Computed values

[r²SCAN] Li5PuSe4 in Immm: electron effective mass m* = 8.20 m_e
[HSE06] Al2AsGa4Sb5 in C2, +0.5% (001) biaxial strain: electron effective mass m* = 0.06 m_e
[r2SCAN+U] BaCr3La3O12Ti in Pmmm: electron effective mass m* = 3.80 m_e
[r2SCAN+rVV10] MgNa2Po2 in Ibam: electron effective mass m* = 0.15 m_e
[r²SCAN] O8RaTc2 in C2/m: electron effective mass m* = 4.10 m_e
[r2SCAN+U] B2Ba2MnO6 in C2/m: electron effective mass m* = 1.10 m_e
[LDA] FInSe in C2/m: electron effective mass m* = 0.19 m_e
[HSE06+D3(BJ)] C2O6P2S2 in C2/c, P = 6 GPa: electron effective mass m* = 1.04 m_e
[r2SCAN+U] CrK2Mn2O6 in C2: electron effective mass m* = 6.30 m_e
[HSE06] AgCuK2Te2 in P-6m2: electron effective mass m* = 0.14 m_e
[rVV10] BrCaO in C2/m (remark: doubtful): electron effective mass m* = 1.27 m_e
[BEEF-vdW] InB4PSb4 in I-4: electron effective mass m* = 0.38 m_e